Computed values

Ba2SmMgN3 (P3m1)
functional: r2SCAN meta-GGA
formation energy per atom: -0.92 eV atom⁻¹